Computed values

| Compound | Symmetry | Functional | Result | expt. |
|---|---|---|---|---|
| LiNbO3-type NiTiO3 | - | HSE06 | maximum magnitude of the atomic-sphere moment μ(Ni) 1.69 μB | NiTiO3 (ilmenite, R-3): ordered moment = 2.25 μB (for Ni) |
| Ca3Sn2S7 | P63 | r2SCAN + spin-orbit coupling | magnitude of the valence-band spin splitting 0.00 meV; spin-splitting energy ΔE (CB) 0.00 meV | - |
| C10H17Cl4N3V | P-1 | r2SCAN+rVV10 shifted to the HSE06 gap | refractive index at 47° from [001] at a wavelength of 589 nm 1.60; index of refraction at 38° to the a-axis for a wavelength of 589 nm 1.76; refractive index at 56° from [001] at a wavelength of 589 nm 1.94 | - |
| CdNbO3Cl | Pnma | HSE06 | calculated VBM–CBM gap 5.11 eV | - |